DFT results

Task: estimate the r2SCAN+rVV10 result for rhombohedral K2MnZr3S8 (space group No. 160).
Answer: principal component of the electric field gradient at the manganese site 0.76 ×10²¹ V/m², quadrupole asymmetry parameter for manganese 0.02, abs(CQ) for Mn 6.07 MHz, highest-frequency Mn NQR line 1.82 MHz, principal component of the electric field gradient at the zirconium site 2.28 ×10²¹ V/m² and quadrupole asymmetry parameter for zirconium 0.06